formula & space group & method & conventional cell volume [Å³] & number of formula units Z \\
\hline
RuRh$_3$Al$_4$ & P4/mmm & optPBE-vdW & 108.5 & 1 \\